CuBiTe2 (space group P-4m2) by GGA-PBEsol → volume of the unit cell 132.1 Å³, number of atoms in the cell 4, volume per atom 33.02 Å³
bct indium by r²SCAN → volume of the unit cell (2 atoms) 52.51 Å³
hexagonal K₂CdSn (space group #194) by r²SCAN → volume of the unit cell 286.8 Å³, number of formula units Z 2
tetragonal Sr₂AlRuO₆ (space group #139) by r²SCAN → volume of the unit cell 456.4 Å³, number of formula units Z 4
tetragonal AuIn₃As₂Te₂ (space group #115) by PBEsol+D4 → volume of the unit cell (Z = 1) 238.3 Å³
AlSe (space group C2/m) by rVV10 → volume of the unit cell 212.3 Å³, number of atoms in the cell 8
tetragonal CdHgTe₂ (space group #123) by GGA-PBEsol → volume of the unit cell 108.4 Å³, number of formula units Z 1, volume per atom 27.10 Å³
rhombohedral Cr₃SnN (space group #166) by GGA-PBE → volume of the unit cell (hexagonal axes) 186.0 Å³, number of atoms in the cell 15
monoclinic BiSbS₃ (space group #11) by r2SCAN+D3(BJ)-ATM → volume of the unit cell 260.5 Å³, number of formula units Z 2
CaCO3 (space group Ama2) by GGA-PBE → volume of the unit cell (Z = 4) 256.2 Å³
B2 ScPt (space group #221) by GGA-PBEsol → volume of the unit cell (2 atoms) 34.68 Å³
orthorhombic TaZr₃CN₃ (space group #25) by r²SCAN → volume of the unit cell (Z = 1) 94.98 Å³